According to DFT (r2SCAN), vanadium zirconium carbide (VZr5C6) (space group C2/m, monoclinic) has a volume of the conventional unit cell (24 atoms) of 297.3 Å³.
At the DFT (PBEsol) level, MoAl2 (space group I4/mmm) shows a volume of the conventional unit cell of 90.73 Å³, a number of atoms in the cell of 6 and a volume per atom of 15.12 Å³.
According to PET-OMat-S (machine-learned potential), LaTa2Fe3 (space group P4/mmm) has a volume of the conventional unit cell of 97.41 Å³, a number of formula units Z of 1 and a volume per atom of 16.23 Å³.
At the HSE03 level, silver aluminium diselenide (space group P3m1, trigonal) shows a volume of the conventional unit cell (Z = 1) of 85.74 Å³.
According to HISS, HgAg2GeTeSSe2 (space group P1, triclinic) has a volume of the conventional unit cell (8 atoms) of 214.1 Å³ and a volume per atom of 26.76 Å³.
According to PET-OMat-S (machine-learned potential), strontium iridium indium germanide (Sr2Ir4InGe3) (space group P-4m2, tetragonal) has a volume of the conventional unit cell (Z = 1) of 200.3 Å³.
At the DFT (r2SCAN) level, NaUO3 (space group Pnma) shows a volume of the conventional unit cell of 281.6 Å³ and a number of atoms in the cell of 20.
At the DFT (r2SCAN) level, intermetallic BaIn6Al2 (space group P4/mmm, tetragonal) shows a volume of the conventional unit cell (Z = 1) of 240.0 Å³ and a volume per atom of 26.66 Å³.
At the PW91 level, metallic silver shows a volume of the conventional unit cell of 72.17 Å³ and a number of atoms in the cell of 4.
According to DFT (r2SCAN), Sr4N2IF (space group R-3m, rhombohedral) has a volume of the conventional unit cell (hexagonal axes) of 546.7 Å³ and a number of atoms in the cell of 24.
According to DFT (r2SCAN), yttrium orthoborate (space group Pnma, orthorhombic) has a volume of the conventional unit cell of 229.0 Å³ and a number of formula units Z of 4.
At the DFT (PBEsol) level, MgZn3O4 (space group Amm2) shows a volume of the conventional unit cell (16 atoms) of 198.3 Å³.
At the PET-OMAD-S (machine-learned potential) level, cesium sodium indium chloride (CsNa2InCl6) (space group R3, rhombohedral) shows a volume of the conventional unit cell (hexagonal axes) of 855.0 Å³ and a number of formula units Z of 3.
At the DFT (r2SCAN) level, yttrium zinc germanide (YZn4Ge2) (space group P6_3/mmc, hexagonal) shows a volume of the conventional unit cell (14 atoms) of 274.3 Å³ and a volume per atom of 19.59 Å³.
At the AM05 level, trilead tetraoxide (space group Pbam, orthorhombic) shows a volume of the conventional unit cell of 236.3 Å³ and a number of formula units Z of 2.
According to PBE+D3(BJ), zinc telluride has a volume of the conventional unit cell of 228.9 Å³ and a number of formula units Z of 4.